As measured, YAl2 (Fd-3m) has a formation enthalpy of -0.523 eV/atom (298 K).
Q: What does r²SCAN give for yttrium dialuminide in No. 194?
A: The E_f is -0.56 eV per atom.

Q: What does r²SCAN give for K₄Zr₅O₁₂ in No. 164?
A: The E_f is -3.20 eV per atom.

Task: estimate the r²SCAN result for Nb₆PtCu in No. 200.
Answer: E_f -0.21 eV per atom

Task: estimate the r2SCAN+U result for TlCr2OsO8 in Cmmm.
Answer: E_f -1.52 eV per atom

Task: estimate the MACE-MPA-0 (machine-learned potential) result for LaPdAl in No. 187.
Answer: E_f -0.74 eV per atom

Task: estimate the LDA result for LiTcCl₆ in No. 12 (remark: doubtful: it includes the strain energy of another functional's geometry).
Answer: E_f -1.03 eV per atom

Task: estimate the r²SCAN result for Y₂NiRuZn in No. 44.
Answer: E_f -0.42 eV per atom

Q: What does r²SCAN give for cadmium metatantalate in No. 62?
A: The E_f is -2.74 eV per atom.

Q: What does r2SCAN+rVV10 give for ordered Ta₀.₅Nb₀.₅Sb in No. 12?
A: The E_f is -0.28 eV per atom.

Task: estimate the r²SCAN result for HfNiP in P63/mmc.
Answer: E_f -1.15 eV per atom

Task: estimate the r²SCAN result for YZrIrO6 in P2/c.
Answer: E_f -2.60 eV per atom

Task: estimate the TM result for NiCu₂Mn₂O₆ in No. 146 (remark: doubtful: it includes the strain energy of another functional's geometry).
Answer: E_f -1.17 eV per atom

Task: estimate the PBEsol+D3(BJ) result for Hg2Ge2Bi3As in C2 (remark: doubtful: it includes the strain energy of another functional's geometry).
Answer: E_f 0.22 eV per atom

Task: estimate the r²SCAN result for Sc₂RhIn in No. 123.
Answer: E_f -0.79 eV per atom

Q: What does r²SCAN give for Sc6RuPd2 in P-62m?
A: The E_f is -0.55 eV per atom.

Task: estimate the r²SCAN result for ordered Sr₀.₇₅Ca₀.₂₅ZrO₃ in No. 111.
Answer: E_f -3.62 eV per atom